Computed values

| formula | symmetry | functional | net spin moment without 4f moments (with spin-orbit coupling) [μB per formula unit] |
|---|---|---|---|
| orthorhombic PtEr3 | Pnma, no. 62 | r2SCAN | 0.45 |